DFT results

r2SCAN+rVV10 run on Co₂BPSe₆ in P1̄ finished: magnetic moment = 0.00 μB per atom
r2SCAN+U run on PdCr₂F₈ in P1̄ finished: magnetic moment = 0.00 μB per atom
HSE run on In2TaNbO6 in R3 finished: magnetic moment = 0.00 μB per atom
r2SCAN+U run on CuMnFe₄O₈ in F4̄3m finished: magnetic moment = 1.00 μB per atom
r²SCAN run on AuSn₂SiAs₃ in Pc finished: magnetic moment = 0.00 μB per atom
r2SCAN+rVV10 run on PbAuCl6 in C2/m finished: magnetic moment = 0.00 μB per atom
r2SCAN+rVV10 run on Cu₃(TeO₃)₂Br₂ in C2/m finished: magnetic moment = 0.00 μB per atom
r²SCAN run on Y₄NiMnCr₂O₁₂ in P1̄ finished: magnetic moment = 0.25 μB per atom